DFT results

Hf2CrMoN2 in Amm2 | r2SCAN | conventional cell volume 160.5 Å³ | number of atoms in the cell 12
C15 Co2La in Fd-3m | r2SCAN | volume of the unit cell (Z = 8) 394.4 Å³
orthorhombic Pt5Mn in Cmmm | HSE06 | unit-cell volume 181.3 Å³ | number of atoms in the cell 12
Ta3V3C2N in P3 | r2SCAN | conventional cell volume (9 atoms) 109.9 Å³
orthorhombic Ba21Tl2F48 in Immm | r2SCAN | volume of the conventional unit cell (Z = 2) 2762 Å³
tetragonal Nb3B2 in P4/mbm | r2SCAN | unit cell volume 127.0 Å³ | number of atoms in the cell 10
Cs4CuAlTe4 in I222 | r2SCAN | volume of the unit cell 858.6 Å³ | number of atoms in the cell 20
cubic TiZrBa2O6 in Fm-3m | LDA | unit-cell volume 527.3 Å³ | number of atoms in the cell 40
trigonal Ru2CaO6 in P-31m | r2SCAN+D3(BJ) | unit cell volume (Z = 1) 111.1 Å³
LaScGa2O6 in P4/mmm | PBE | cell volume (Z = 1) 114.2 Å³
hexagonal Zr4SiC2S in P-6m2 | r2SCAN | cell volume (Z = 1) 127.1 Å³
hexagonal Cd3AsSe4I in P63mc | r2SCAN+D4 | volume of the unit cell (18 atoms) 522.5 Å³ | volume per atom 29.03 Å³